SrPtAg4 (P-6m2), start: r²SCAN; G₀W₀@r2SCAN; hot-electron lifetime at 2 eV (G0W0) 6.9 fs; hot-electron inelastic mean free path at 2 eV calculated with G0W0 4.7 nm; hot-hole lifetime at 2 eV (G0W0) 16.3 fs; hole λ<sub>inel</sub> (2 eV, G₀W₀) 2.5 nm; hot-electron inelastic mean free path at 5 eV calculated with G0W0 1.1 nm
Sr<sub>3</sub>LaMnCrO<sub>8</sub> (Amm2, #38); r2SCAN+U and HSE06; stiffness matrix element C<sub>44</sub> 77.9 GPa; stiffness matrix element C<sub>55</sub> 77.9 GPa; stiffness matrix element C<sub>66</sub> 103 GPa
YTlSSe (P-6m2, #187), uniaxial strain ε = -3.6% along [0001]; r2SCAN; static relative permittivity 19.3
MgPd<sub>2</sub>Zn<sub>2</sub> (P4/mbm, #127); r2SCAN; unscreened Drude plasma energy 6.24 eV; lowest principal unscreened plasma frequency 5.45 eV; lowest plasmon frequency 13.94 eV; −Re(ε)/Im(ε) at a wavelength of 633 nm 0.87; solar absorptance of an opaque sample 33 %
Ca<sub>2</sub>C<sub>3</sub> (Pnnm, #58); HSE06; calculated energy gap 2.33 eV
MgTi<sub>2</sub>Cr (P4/mmm, #123), lattice parameters set to MgTi<sub>2</sub>Mo values; r2SCAN; lowest zone-centre optic mode frequency (negative when imaginary) 110.3 cm^-1
Yb<sub>5</sub>Au<sub>3</sub> (I4/mcm, #140); r2SCAN (remark: metallic, and in good metals electrons carry most of the heat); ratio of bulk to shear moduli (K/G) 2.77; longitudinal sound velocity 2.55 km/s; transverse acoustic velocity 1.26 km/s; average sound velocity 1.42 km/s; Θ<sub>D</sub> 142 K; theoretical minimum κ<sub>L</sub> 0.32 W/mK
polar orthorhombic HfO<sub>2</sub> (Pca2<sub>1</sub>, #29), pair made of an oxygen interstitial and zirconium on the hafnium site; PBE0; pairing energy (energy cost of separating the pair) for Zr<sub>Hf</sub><sup>0</sup> + O<sub>i</sub><sup>0</sup> -> (Zr<sub>Hf</sub>-O<sub>i</sub>)<sup>0</sup> 0.03 eV; pairing energy (energy cost of separating the pair) for Zr<sub>Hf</sub><sup>0</sup> + O<sub>i</sub><sup>-2</sup> -> (Zr<sub>Hf</sub>-O<sub>i</sub>)<sup>-2</sup> 0.04 eV